Computed values

Within DFT-r2SCAN, CaNbN2 in R-3m is found to have a volume of the unit cell (hexagonal axes, Z = 3) of 145.2 Å³. rock-salt potassium iodide was studied in r2SCAN+U, where its unit cell volume (8 atoms) equals 356.8 Å³. CaNbO4 in P-1 was studied in DFT-r2SCAN, where its unit cell volume equals 170.0 Å³ and its number of formula units Z equals 2. Within DFT-r2SCAN, radium azide in C2/c is found to have a unit cell volume (Z = 4) of 514.4 Å³. ScCo4In in F-43m was studied in revTPSS, where its volume of the conventional unit cell (Z = 4) equals 315.6 Å³. Within r2SCAN+rVV10, HgCd4SSe4 in R3m is found to have a volume of the unit cell (hexagonal axes) of 834.5 Å³, a number of formula units Z of 3 and a volume per atom of 27.82 Å³. Within DFT-r2SCAN, BaZnRuO5 in P-1 is found to have a unit-cell volume (Z = 2) of 209.0 Å³. LiTaSe3 in R3c was studied in DFT-HSE06, where its conventional cell volume (hexagonal axes, Z = 6) equals 657.2 Å³. Within r2SCAN+rVV10, Ag16Zn8Sn7MoTe8S24 in Cm is found to have a volume of the unit cell of 3107 Å³ and a number of formula units Z of 2. CdAsP in I212121 was studied in DFT-PBEsol, where its cell volume V equals 276.5 Å³ and its number of atoms in the cell equals 12. B1 zinc monoxide was studied in AM05, where its conventional cell volume equals 77.31 Å³ and its number of formula units Z equals 4. Within DFT-r2SCAN, Zn3In2O6 in R3m is found to have a volume of the unit cell (hexagonal axes, 33 atoms) of 419.8 Å³ and a volume per atom of 12.72 Å³. Within DFT-r2SCAN, Nb4Mo2Si3Ge in Cm is found to have a unit-cell volume (40 atoms) of 621.9 Å³ and a volume per atom of 15.55 Å³. Y2CrSbO7 in Imma was studied in r2SCAN+U, where its volume of the conventional unit cell (44 atoms) equals 529.3 Å³ and its volume per atom equals 12.03 Å³. alpha-elemental tin was studied in DFT-PBEsol, where its cell volume V equals 278.5 Å³ and its number of atoms in the cell equals 8. Within DFT-PBE, Nb6SnPb in Pm-3 is found to have a unit-cell volume of 151.9 Å³ and a number of formula units Z of 1. Within r2SCAN+rVV10, Bi2InTe3Cl3 in R-3 is found to have a unit cell volume (hexagonal axes) of 1718 Å³ and a number of formula units Z of 6. CeGeI6 in C2/m was studied in r2SCAN+rVV10, where its unit cell volume (16 atoms) equals 651.5 Å³ and its volume per atom equals 40.72 Å³. VReS2Se2 in P-6m2 was studied in rev-vdW-DF2, where its unit cell volume equals 113.5 Å³ and its number of formula units Z equals 1. Within DFT-PBE, IrCo3 in Cmc21 is found to have a unit cell volume (16 atoms) of 191.3 Å³. Within DFT-PBEsol, Al4P2AsSb in Pmm2 is found to have a cell volume of 184.4 Å³ and a number of formula units Z of 1. Y3Pd2Ga3Ge in P-62m was studied in DFT-r2SCAN, where its unit cell volume equals 180.3 Å³ and its number of formula units Z equals 1. Within DFT-r2SCAN, YRhH4 in Cmcm is found to have a conventional cell volume of 218.4 Å³, a number of atoms in the cell of 24 and a volume per atom of 9.100 Å³. W in Im-3m was studied in revTPSS, where its volume of the unit cell (2 atoms) equals 31.01 Å³ and its volume per atom equals 15.50 Å³.